DFT results

W5Ni (space group Cmmm) | DFT-HSE06 | cell volume V (Z = 2): 180.5 Å³
orthorhombic AgP3Sn2 (space group #36) | HSE06+D3 | unit cell volume: 567.6 Å³ | number of atoms in the cell: 24
GaAlBAs3 (space group Imm2) | DFT-PBEsol | cell volume (12 atoms): 233.5 Å³ | volume per atom: 19.46 Å³
hexagonal As2PdTi6 (space group #189) | DFT-r2SCAN | cell volume: 145.9 Å³ | number of formula units Z: 1
TiCrSe2 (space group P-31m) | DFT-r2SCAN (remark: doubtful) | cell volume: 224.6 Å³ | number of atoms in the cell: 12 | volume per atom: 18.71 Å³
tetragonal Ni3WZn2 (space group #123) | DFT-r2SCAN | unit cell volume: 72.42 Å³ | number of formula units Z: 1
monoclinic CuNi2O3 (space group #12) | r2SCAN+U | unit cell volume: 113.4 Å³ | number of atoms in the cell: 12
orthorhombic C3Si2Zr (space group #44) | DFT-HSE06 | volume of the conventional unit cell (Z = 2): 144.8 Å³ | volume per atom: 12.07 Å³
Tm3Ir4Ge13 (space group Pm-3n) | DFT-r2SCAN | conventional cell volume: 713.6 Å³ | number of atoms in the cell: 40
tetragonal GeMgN2 (space group #122) | DFT-PBEsol | cell volume V (16 atoms): 188.4 Å³ | volume per atom: 11.77 Å³
hexagonal C2GaNb3 (space group #194) | DFT-HSE06 | unit cell volume: 157.9 Å³ | number of formula units Z: 2
tetragonal Au3Cu3Y8Zn2 (space group #139) | r2SCAN+rVV10 | cell volume V: 699.1 Å³ | number of formula units Z: 2
monoclinic AgAu3Br3I (space group #8) | DFT-PBEsol | volume of the conventional unit cell (Z = 2): 496.7 Å³ | volume per atom: 31.04 Å³
rock-salt SSc | DFT (LDA) | unit-cell volume: 132.4 Å³ | number of atoms in the cell: 8
AgCl6Cs2Sb double perovskite | DFT-PBEsol | unit-cell volume: 1179 Å³ | number of atoms in the cell: 40 | volume per atom: 29.49 Å³
triclinic C4H10BClN2O (space group #2) | r2SCAN+rVV10 | unit cell volume: 359.5 Å³ | number of atoms in the cell: 38
tetragonal Al2FeNi (space group #123) | EAM (force field) | unit cell volume (4 atoms): 53.35 Å³
tetragonal InN2Y (space group #122) | DFT-PBEsol | unit-cell volume (16 atoms): 266.5 Å³ | volume per atom: 16.66 Å³
monoclinic C6H18Si2Po (space group #15) | HSE06+D3 | unit cell volume: 1201 Å³ | number of formula units Z: 4 | volume per atom: 11.12 Å³
monoclinic HfInZr4 (space group #10) | r2SCAN+SOC | conventional cell volume (Z = 1): 135.5 Å³ | volume per atom: 22.58 Å³
monoclinic N3VZr2 (space group #12) | DFT-PBEsol | cell volume V (12 atoms): 131.7 Å³ | volume per atom: 10.97 Å³
beta-O7Si2Y2 (space group #12) | DFT-PBEsol | cell volume (Z = 2): 285.1 Å³
cubic Br4Sn (space group #215) | PET-OMat-S+D3(BJ) (machine-learned potential) | unit cell volume: 185.2 Å³ | number of atoms in the cell: 5
orthorhombic O2Ti (space group #60) | DFT-r2SCAN | unit cell volume: 247.2 Å³ | number of formula units Z: 8